Calculated properties

CoRhAl (space group F-43m, No. 216)
functional: SOGGA
unit-cell volume: 180.4 Å³
number of formula units Z: 4

β-brass (CuZn)
functional: r2SCAN+D3
volume of the unit cell: 24.28 Å³
number of atoms in the cell: 2

GdMnO3 (space group Pnma)
functional: optB86b-vdW
volume of the conventional unit cell (20 atoms): 227.6 Å³

Cr4ZnSnC2 (space group P-6m2)
functional: SevenNet-l3i5 (machine-learned potential)
unit cell volume (Z = 1): 96.13 Å³
volume per atom: 12.02 Å³

Y2Pd3Au3 (space group R32, No. 155)
functional: DFT-r2SCAN
cell volume V (hexagonal axes): 457.2 Å³
number of atoms in the cell: 24

YRu4Si6 (space group I-42m, No. 121)
functional: MACE-MPA-0 (machine-learned potential)
cell volume: 362.4 Å³
number of formula units Z: 2
volume per atom: 16.47 Å³

CsFeTiO4 (space group Ima2, No. 46)
functional: DFT-r2SCAN
conventional cell volume (28 atoms): 544.9 Å³

C18H16Cl2N4O2S2 (space group P-1, No. 2)
functional: rVV10
volume of the conventional unit cell (Z = 1): 464.0 Å³
volume per atom: 10.54 Å³

KAlTe2 (space group I4/mcm)
functional: DFT-PBE
unit cell volume: 537.0 Å³
number of formula units Z: 4
volume per atom: 33.56 Å³

Mg3SiO (space group Pm-3m, No. 221)
functional: DFT-PBEsol
unit cell volume (Z = 1): 73.54 Å³

ordered MgS0.5Se0.5 (space group P-4m2, No. 115)
functional: DFT-PBEsol
conventional cell volume: 97.11 Å³
number of atoms in the cell: 4

dirubidium carbonate (space group P2_1/c, No. 14)
functional: r2SCAN+rVV10
volume of the unit cell (24 atoms): 413.0 Å³

Ti3Mn2 (space group I4/mmm, No. 139)
functional: DFT-r2SCAN
unit cell volume: 142.8 Å³
number of atoms in the cell: 10

Li2Al2SeS3 (space group C2)
functional: DFT-PBEsol
unit-cell volume: 325.5 Å³
number of atoms in the cell: 16

ZnCrF6 (space group R-3, No. 148)
functional: DFT-HSE06
volume of the conventional unit cell (hexagonal axes, 24 atoms): 308.7 Å³

Sr2Pd3CdBi4 (space group P-4m2, No. 115)
functional: DFT-HSE06
volume of the conventional unit cell (10 atoms): 264.9 Å³
volume per atom: 26.49 Å³